First-principles data

## AlMnCl6 (C2, No. 5)
r²SCAN+rVV10 results
barrier to sliding: 0.86 meV/Å²
barrier to sliding, at the harder gap if there are two: 0.86 meV/Å²

## FeVTe2 (Pmna)
r²SCAN+rVV10 results
barrier to sliding: 4.30 meV/Å²
barrier to sliding, at the harder gap if there are two: 4.30 meV/Å²